DFT results

We ran r2SCAN+rVV10 on Sb-121 Moessbauer spectrometry of Sr<sub>3</sub>Ni<sub>2</sub>Sb<sub>4</sub> [C2/m, No. 12] and found that its mean isomer shift against InSb is 0.54 mm/s. We ran r2SCAN meta-GGA on the 121Sb Mössbauer spectrum of Pd3ZnSb8 [R-3] and found that its mean isomer shift against InSb is -1.47 mm/s. We ran r2SCAN+rVV10 on the 121Sb Mössbauer spectrum of La2BiSb4 [P-4m2] and found that its mean isomer shift against InSb is -0.57 mm/s. We ran r2SCAN meta-GGA on Sb-121 Moessbauer spectrometry of FeCuSb<sub>4</sub> [P2/m, No. 10] and found that its mean isomer shift against InSb is -1.15 mm/s.